First-principles data

r2SCAN predicts that KBa2NpO5 [Immm] has a hole effective mass along the b axis of 15 m0.
r2SCAN+U+rVV10 predicts that KFeH4P4O14 [P-1, triclinic] has a hole mass mh at 20 degrees from [11−1] of 23 m0 and a mh* (19° from a*) of 38 m0.
r2SCAN gives Ba2TeO5 [C2/c, monoclinic] a hole mass mh at 2 degrees from [10−1] of 3.8 m0, an effective hole mass along a direction tilted 22° from the normal to the a–b plane of 5.2 m0 and a hole effective mass along the b axis of 8.6 m0.
r2SCAN predicts that IrPS [Pca21, orthorhombic] has an a-axis hole effective mass of 0.64 m0, a mh* (∥ c) of 0.83 m0 and a hole effective mass along the b axis of 0.98 m0.